Calculated properties

DFT-r2SCAN gives Lu₄PuN₅ (space group I4/mmm) a formation energy from the elements of -1.95 eV/atom.

r2SCAN+U+rVV10 predicts that YCrI₆ (space group C2) has a formation energy from the elements of -1.07 eV/atom.

PBEsol+D3(BJ) predicts that Be₃Zn₂S₅ (space group R3m) (remark: doubtful: it includes the strain energy of another functional's geometry) has a formation energy from the elements of -0.99 eV/atom.

r2SCAN+rVV10 gives Zr₃P₄S₁₀ (space group C2/m) (non-spin-polarized) a formation energy from the elements of -0.91 eV/atom.

r2SCAN+rVV10 gives BeCdSn₂As₄ (space group I4̄) a formation energy from the elements of -0.20 eV/atom.

r2SCAN+D4 gives silver molybdate (Ag₂MoO₄) (space group Fd3̄m) a formation energy from the elements of -1.34 eV/atom. In the lab, it shows a formation enthalpy of -840.6 kJ/mol, or -1.245 eV/atom (298.15 K).

DFT-r2SCAN gives Pd₃Cu (space group I4/mmm) a formation energy from the elements of -0.06 eV/atom.

DFT-r2SCAN predicts that Y₆AlSi₂ (space group Immm) has a formation energy from the elements of -0.57 eV/atom.

optPBE-vdW predicts that Bi₄Se₄IBr₂Cl (space group Cm) has a formation energy from the elements of -0.69 eV/atom.

DFT-r2SCAN predicts that Zr2Ni5Rh (space group Amm2) has a formation energy from the elements of -0.48 eV/atom.

r2SCAN+rVV10 gives BaMg2Bi2 (space group P-3m1) a formation energy from the elements of -0.79 eV/atom.

DFT-r2SCAN predicts that silver trifluoride (AgF₃) (space group P2₁/c) has a formation energy from the elements of -1.15 eV/atom.

r2SCAN+rVV10 gives CsAgSe₄ (space group P2₁2₁2₁) a formation energy from the elements of -0.48 eV/atom.

r2SCAN+D3(BJ) gives AuPSeS (space group P1) a formation energy from the elements of -0.12 eV/atom.

DFT-r2SCAN predicts that MgTiAg2 (space group Fm-3m) has a formation energy from the elements of -0.02 eV/atom.

DFT-r2SCAN predicts that LaMgAg₂ (space group R3̄m) has a formation energy from the elements of -0.27 eV/atom.

DFT-r2SCAN predicts that Bi₄O₃(BO₃)₂ (space group P2₁/c) has a formation energy from the elements of -1.76 eV/atom.

DFT-r2SCAN predicts that HfTaN₂ (space group P4/mmm) has a formation energy from the elements of -1.42 eV/atom.

DFT-r2SCAN predicts that K₈Rh₃O₈ (space group C2/m) has a formation energy from the elements of -1.20 eV/atom.

DFT-r2SCAN predicts that Ba₈RhAu₂Sb (space group P2/m) has a formation energy from the elements of -0.56 eV/atom.

r2SCAN+U predicts that Mn₂Rh₂S₅ (space group P3m1) has a formation energy from the elements of -0.81 eV/atom.

r2SCAN+rVV10 predicts that C20H56Br (space group Pm) has a formation energy from the elements of -0.19 eV/atom.

DFT-HSE06 gives Hf₄CuGaC₂ (space group P6̄m2) (remark: doubtful: it includes the strain energy of another functional's geometry) a formation energy from the elements of -0.66 eV/atom.

r2SCAN+U gives MnScO3 (space group P-1) a formation energy from the elements of -2.93 eV/atom.

BLYP gives MnFe3PtNi (space group Pm) (remark: doubtful: it includes the strain energy of another functional's geometry) a formation energy from the elements of 0.09 eV/atom.

r2SCAN+rVV10 gives Ge2Te (space group P3m1) a formation energy from the elements of -0.01 eV/atom.

DFT-r2SCAN predicts that SrSc₂Ni₉ (space group R3̄m) has a formation energy from the elements of -0.24 eV/atom.

DFT-r2SCAN predicts that Pd₄Ir₄Si₃Ge (space group I4mm) has a formation energy from the elements of -0.48 eV/atom.

rMS-RPBEl predicts that Mn₃Pd (space group Pm3̄m) (remark: doubtful) has a formation energy from the elements of 0.22 eV/atom.

GAM predicts that InAl₃P₂As₂ (space group R3m) has a formation energy from the elements of 0.06 eV/atom.

r2SCAN+rVV10 gives AgNi (space group Pm3̄m) a formation energy from the elements of 0.37 eV/atom.

OFR2 predicts that Hf4Ta2Nb2SiGe3 (space group C2) (remark: doubtful: it includes the strain energy of another functional's geometry) has a formation energy from the elements of -0.64 eV/atom.